Calculations on Cu₂ZnO₃ in Pmmn with r2SCAN yield an isochoric specific heat at 298 K of 0.509 J/(g K).
Calculations on In₂S₃ (indium sulphide) in P6₁ with r2SCAN+rVV10 yield an isochoric specific heat at 298 K of 0.349 J/(g K).
Calculations on MgVF4 in Cmmm with r2SCAN+U yield an isochoric specific heat at 298 K of 0.812 J/(g K).
With r2SCAN+rVV10, we obtain for BaLaAgTe₂Se in Cmcm an isochoric specific heat at 298 K of 0.204 J/(g K).
Calculations on GaVF₆ in R3̄ with r2SCAN+U yield an isochoric specific heat at 298 K of 0.691 J/(g K).
Calculations on K₅AuO₂I₂ in Pbam with r2SCAN+rVV10 yield an isochoric specific heat at 298 K of 0.346 J/(g K).
With r2SCAN, we obtain for ordered Hf₀.₅Zr₀.₅O₂ in P2₁ an isochoric specific heat at 298 K of 0.338 J/(g K).
Calculations on Ga2SiS in I-42d with r2SCAN yield an isochoric specific heat at 298 K of 0.445 J/(g K).